Simulation summary

O₉P₃Tl [Cc, No. 9] was studied in DFT (r2SCAN), where its r²SCAN bandgap excluding SOC equals 3.61 eV. Within DFT (r2SCAN), Sr2P2TeO9 [P-1] is found to have a r²SCAN bandgap excluding SOC of 4.11 eV. Within DFT (r2SCAN), Al₅CuTe₈ [C2, No. 5] is found to have a r²SCAN bandgap excluding SOC of 1.20 eV. Within DFT (r2SCAN), Li4Be3(PO4)3Cl [P-43n] is found to have a r²SCAN bandgap excluding SOC of 7.08 eV. Within DFT (r2SCAN), Na3NiCo3O8 [R-3m] is found to have a r²SCAN bandgap excluding SOC of 0.80 eV. K₂SiO₂(OH)₂·5H₂O [P2₁, No. 4] was studied in DFT (r2SCAN), where its r²SCAN bandgap excluding SOC equals 5.38 eV. 6H-SZn was studied in DFT (r2SCAN), where its r²SCAN bandgap excluding SOC equals 2.73 eV. Measurements on SZn (P63mc) find a band gap of 3.84 eV (6H). Cl₆OYb₄ [P6₃mc, No. 186] was studied in DFT (r2SCAN), where its r²SCAN bandgap excluding SOC equals 0.95 eV. Within DFT (r2SCAN), C₇H₇NO₃ [P1̄, No. 2] is found to have a r²SCAN bandgap excluding SOC of 2.71 eV. Br₉C₂La₅ [Pnma, No. 62] was studied in DFT (r2SCAN), where its r²SCAN bandgap excluding SOC equals 1.97 eV. Within DFT (r2SCAN), CaIO₂Sb [Cmcm, No. 63] is found to have a r²SCAN bandgap excluding SOC of 3.08 eV. Within DFT (r2SCAN), NaLiZn2F6 [C2/c] is found to have a r²SCAN bandgap excluding SOC of 4.95 eV. Within DFT (r2SCAN), Li₂Rb₂S₄Zr [C2/m, No. 12] is found to have a r²SCAN bandgap excluding SOC of 1.70 eV. Within DFT (r2SCAN), Mg₃Sb₂ [C2/m, No. 12] is found to have a r²SCAN bandgap excluding SOC of 0.80 eV. Experimentally, Mg3Sb2 (hexagonal, P-3m1) has a band gap of 0.82 eV. Within DFT (r2SCAN), ordered LaI₀.₅Cl₂.₅ [Pm, No. 6] is found to have a r²SCAN bandgap excluding SOC of 3.63 eV. O₆RhSc₃ [R3̄, No. 148] was studied in DFT (r2SCAN), where its r²SCAN bandgap excluding SOC equals 2.28 eV. Within DFT (r2SCAN), AgCeNSe [P4/nmm, No. 129] is found to have a r²SCAN bandgap excluding SOC of 0.82 eV. Within DFT (r2SCAN), BeS₂Zn [Pmc2₁, No. 26] is found to have a r²SCAN bandgap excluding SOC of 3.70 eV. F₆HfSn [P2/c, No. 13] was studied in DFT (r2SCAN), where its r²SCAN bandgap excluding SOC equals 4.45 eV. Within DFT (r2SCAN), LaNpO₆Rb₂ [Fm3̄m, No. 225] is found to have a r²SCAN bandgap excluding SOC of 1.36 eV.